Computed values

Formula & Space group & Method & ΔE$_{f}$ [eV atom⁻¹] \\
\hline
KNiH9C2O10 & P-1 & r²SCAN+U & -1.34 \\
lanthanum copper oxysulfide (LaCuOS) & P4/nmm & MACE-MPA-0 (machine-learned potential) & -2.13 \\